PdAs (P3̄m1, trigonal) / DFT (r2SCAN) / unit cell volume (4 atoms): 76.88 Å³
RuVO4 (Cmmm) / DFT (PBE) / unit cell volume (Z = 2): 122.9 Å³ / volume per atom: 10.24 Å³
WOCl₃ (C2/m, monoclinic) / DFT (PBE) / unit cell volume (20 atoms): 565.4 Å³
InGa₄Sb₅ (I4̄m2, tetragonal) / hybrid DFT (HSE06) / unit cell volume: 602.2 Å³ / number of formula units Z: 2 / volume per atom: 30.11 Å³
ReOs7 (P-6m2) / PET-OMAD-S (machine-learned potential) / unit cell volume (Z = 1): 111.6 Å³
PtNi3Al4 (R3) / DFT (PBE) / unit cell volume (hexagonal axes, Z = 3): 313.7 Å³
K₄ZnBi₂ (C222₁, orthorhombic) / WC / unit cell volume (28 atoms): 1105 Å³ / volume per atom: 39.45 Å³
KTlZn₂Bi₂ (P3̄m1, trigonal) / DFT (r2SCAN) / unit cell volume: 193.0 Å³ / number of formula units Z: 1
InSbS₃ (Cmc2₁, orthorhombic) / vdW-DF3-opt2 / unit cell volume (Z = 4): 475.8 Å³
MgCN₂ (R3̄m, rhombohedral) / DFT (LDA) / unit cell volume (hexagonal axes, Z = 3): 124.9 Å³ / volume per atom: 10.41 Å³
Ba₃La₈CdSe₁₆ (P4̄, tetragonal) / r2SCAN+rVV10 / unit cell volume (28 atoms): 779.5 Å³
Cr₄Al (I4/m, tetragonal) / DFT (r2SCAN) / unit cell volume (10 atoms): 131.8 Å³
L12 TiAl3 (Pm-3m) / OFR2 / unit cell volume (4 atoms): 61.32 Å³
Li₃Zn₂Sn₄ (P6₃/mmc, hexagonal) / DFT (r2SCAN) / unit cell volume: 389.7 Å³ / number of formula units Z: 2 / volume per atom: 21.65 Å³
LuBiO₂Cl₂ (P4mm, tetragonal) / DFT (r2SCAN) / unit cell volume: 104.5 Å³ / number of formula units Z: 1
AuPd₃ (Cmmm, orthorhombic) / DFT (PBEsol) / unit cell volume (Z = 2): 121.2 Å³ / volume per atom: 15.15 Å³